{"formula": "ordered Mg0.5Zn0.5Se0.5S0.5", "sg": "P3m1", "case": "vacancy on the magnesium sublattice (V_Mg)", "xc": "r2SCAN with HSE06 band edges", "transition level above valence band (-1/-2) [eV]": 1.92, "transition level below conduction band (-1/-2) [eV]": 0.94}
{"formula": "zinc(II) sulfide", "sg": "P3m1", "case": "phosphorus on the sulfur site (P_S), site 1a at 0 0 0.09", "xc": "r2SCAN with HSE06 band edges", "transition level above valence band (0/-1) [eV]": 1.08, "transition level below conduction band (0/-1) [eV]": 2.30, "lab value": "ZnS (phase not stated): defect level above the valence band 550 meV (for P, acceptor)"}
{"formula": "Sr3P4", "sg": "Fdd2", "case": "sulfur on the phosphorus site (S_P), site 16b at 0.09 0.17 0.99", "xc": "r2SCAN+rVV10 with HSE06 band edges", "transition level above valence band (+1/0) [eV]": 0.55, "transition level below conduction band (+1/0) [eV]": 0.95, "transition level above valence band (0/-1) [eV]": 0.94, "transition level below conduction band (0/-1) [eV]": 0.56}
{"formula": "Be2Ge2As3P", "sg": "No. 5", "case": "substitutional Dy on the Ge site", "xc": "r2SCAN with HSE06 band edges", "remark": "4f levels left out", "transition level above valence band (0/-1) [eV]": 0.04, "transition level below conduction band (0/-1) [eV]": 1.29}